Formula & Symmetry & System & measured & Functional & Electronic heat capacity coefficient [mJ/(mol K²)] \\
\hline
intermetallic NbWAu$_{2}$ & Pmmm & - & - & PBEsol+DMFT & 8.620 \\
V$_{2}$TiReS$_{8}$ (vanadium titanium rhenium sulfide) & Pmm2 & - & - & PBEsol+DMFT & 29.05 \\
Hf$_{2}$TiC$_{3}$ (hafnium titanium carbide) & I4/mmm & at the lattice parameters of Hf$_{2}$ZrC$_{3}$ & - & PBEsol+DMFT & 2.106 \\
intermetallic Pd$_{2}$Ag$_{3}$ & R$\bar{3}$m & - & - & PBEsol+DMFT & 3.110 \\
V$_{2}$Pt$_{3}$S$_{4}$Se$_{6}$ & P3m1 & +1.5% (0001) biaxial strain, out-of-plane dimension fixed & - & PBEsol+DMFT & 134.46 \\
VTe$_{4}$ (vanadium telluride) & P4/mcc & - & - & PBEsol+DMFT & 7.900 \\
(001) intermetallic WCr surface & Imma & 4.3 Å thick layer & - & PBEsol+DMFT & 7.162 \\
intermetallic PdAuIn$_{2}$ & P$\bar{3}$m1 & +1.5% (0001) biaxial strain & - & PBEsol+DMFT & 4.016 \\
NbMoCo10 & P312 & at 1.5 GPa & - & PBEsol+DMFT & 87.53 \\
intermetallic YFeIn & C2/m & 4 GPa & - & PBEsol+DMFT & 14.550 \\
SrRuTeO6 & P-31m & - & - & PBEsol+DMFT & 22.059 \\
ordered W$_{0.5}$Mo$_{0.5}$IrCo$_{2}$ & Amm2 & - & - & PBEsol+DMFT & 15.864 \\
Hf$_{5}$TaVC$_{3}$ (hafnium tantalum vanadium carbide) & P3m1 & 1.5 GPa & - & PBEsol+DMFT & 36.04 \\
NiAg2CuSn4 & C2/m & - & - & PBEsol+DMFT & 7.080 \\
(110) intermetallic Y$_{2}$CoAl surface & P4/mmm & 7.2 Å thick layer & - & PBEsol+DMFT & 19.588 \\
intermetallic CoNi$_{2}$Ga & P4/mmm & at the lattice parameters of PtNi$_{2}$Ga & - & PBEsol+DMFT & 76.16 \\
Ti2FeIr2NiAl2 & P-4m2 & - & - & PBEsol+DMFT & 12.816 \\
WTi$_{2}$IrO$_{8}$ (tungsten titanium iridium oxide) & Cmm2 & 15 GPa & - & PBEsol+DMFT & 7.15 \\
(110) intermetallic Y$_{2}$RuCo surface & Fm$\bar{3}$m & 9.4 Å thick layer & - & PBEsol+DMFT & 24.152 \\
ReVS₄ & R3m & - & - & PBEsol+DMFT & 18.816 \\
BaSrZrNbO$_{6}$ & F$\bar{4}$3m & - & - & PBEsol+DMFT & 8.79 \\
rhodium monophosphide (RhP) & P6$_{3}$/mmc & - & - & PBEsol+DMFT & 2.972 \\
intermetallic NiSn & P2$_{1}$3 & - & - & PBEsol+DMFT & 1.712 \\
FeP & I4/mmm & - & - & PBEsol+DMFT & 22.32 \\
(0001) intermetallic TaNb$_{2}$Co$_{9}$ surface & R$\bar{3}$m & 6.2 Å thick layer & - & PBEsol+DMFT & 90.72 \\
Ni$_{2}$AgSi (nickel silver silicide) & P4/mmm & (110) surface plane, 3.9 Å thick layer & - & PBEsol+DMFT & 6.512 \\
intermetallic LaRh$_{2}$Zn$_{3}$ & P6/mmm & - & - & PBEsol+DMFT & 7.788 \\
niobium disulphide (NbS$_{2}$) & P6$_{3}$/mmc & - & NbS2 (phase not stated): Sommerfeld coefficient = 10.71 mJ/(mol K²) & PBEsol+DMFT & 5.226 \\
spinel MgTi$_{2}$O$_{4}$ & - & - & - & PBEsol+DMFT & 23.513 \\
(110) ordered Hf$_{2.5}$Zr$_{0.5}$Co$_{2}$ surface & P4/mmm & 4.4 Å thick layer & - & PBEsol+DMFT & 11.740 \\
NbIr & P4/mmm & - & - & PBEsol+DMFT & 3.976 \\
intermetallic Re$_{3}$Fe$_{2}$Ni$_{2}$ & Imm2 & 15 GPa & - & PBEsol+DMFT & 35.000 \\